First-principles data

DFT-r2SCAN predicts that TiWAl in No. 63 has a volume of the conventional unit cell of 187.8 Å³, a number of formula units Z of 4 and a volume per atom of 15.65 Å³.
DFT-r2SCAN gives AlTiC2 in R-3m a volume of the conventional unit cell (hexagonal axes) of 119.2 Å³, a number of atoms in the cell of 12 and a volume per atom of 9.931 Å³.
MACE-MPA-0 (machine-learned potential) predicts that gamma-iron disilicide has a volume of the conventional unit cell (Z = 4) of 157.1 Å³.
r2SCAN+rVV10 gives C15H13Br3N2O3 in No. 2 a volume of the conventional unit cell (Z = 2) of 812.9 Å³.
DFT-r2SCAN predicts that hexagonal bismuth(III) phosphate in No. 152 has a volume of the conventional unit cell (18 atoms) of 275.0 Å³.
OFR2 predicts that SnSi3 in No. 59 has a volume of the conventional unit cell of 184.9 Å³, a number of formula units Z of 2 and a volume per atom of 23.12 Å³.
r2SCAN+rVV10 gives InGaS2 in No. 140 a volume of the conventional unit cell of 363.7 Å³ and a number of atoms in the cell of 16.
r2SCAN+U predicts that Li3Fe(PO4)2 in No. 12 has a volume of the conventional unit cell (28 atoms) of 269.6 Å³.